Calculated properties

Ca1 Fe1 O1 S1 (P2₁), under biaxial strain of +2.4% in the (100) plane, other dimensions fixed by DFT-HSE06 -> maximum zone-centre phonon frequency ω_max of the modelled cell 562.7 cm-1, maximum atom-resolved spin moment 3.358 μ_B, elastic strain energy 10.46 meV per atom, half-trace of the in-plane stress tensor (compression negative) 3.754 GPa
Al2 As3 B4 P1 Sb2 (Cm) by DFT-HSE06 -> maximum zone-centre phonon frequency ω_max of the modelled cell 687.8 cm-1, AlB₂P₂Sb–AlB₂As₂Sb mixing energy (P3m1 endmembers as reference) -23.32 meV per atom
RbTlHgS2 (P2/c) by DFT-r2SCAN -> maximum zone-centre phonon frequency ω_max of the modelled cell 353.3 cm-1
Cs2 S1 Sb2 Se1 Te2 (P1) by DFT-HSE06 -> maximum zone-centre phonon frequency ω_max of the modelled cell 347.2 cm-1
Br3 Cl1 K1 Pd1 Rb1 (Pm) by DFT-r2SCAN -> maximum zone-centre phonon frequency ω_max of the modelled cell 292.8 cm-1, RbKPdBr₄–RbKPdCl₄ mixing energy (Pmmm endmembers as reference) 0.750 meV per atom
Cs2 F6 K1 Mo1 (Fm-3m) by DFT-HSE06 -> maximum zone-centre phonon frequency ω_max of the modelled cell 523.5 cm-1
pyrochlore In₂Ir₂O₇ by DFT-PBEsol -> maximum zone-centre phonon frequency ω_max of the modelled cell 750.6 cm-1, Poisson's ratio νH in the Hill approximation 0.304, longitudinal wave speed cL in a polycrystal 5.827 km/s, S-wave velocity of the polycrystalline material 3.093 km/s, Debye characteristic temperature from elastic data 457.3 K
Nb2 Ru1 (C2/m) by MACE-MPA-0 (machine-learned potential) -> maximum zone-centre phonon frequency ω_max of the modelled cell 248.0 cm-1